When orthorhombic SnCO3 [#62] is calculated with r²SCAN, the volume is 14.1 Å³/atom.